DFT results

Formula  Space group  Functional  Computed offset of the absorption onset above the band gap [eV]  E_onset (direct absorption, α = 10/μm) [eV]  Direct-transition absorption coefficient α(589 nm) [per μm]  Limiting efficiency of a 0.5-micrometre-thick solar cell based on the direct absorption spectrum [%]
PaIrS4  Cccm  r2SCAN shifted to the HSE06 gap  0.44  2.31  1.8  18.9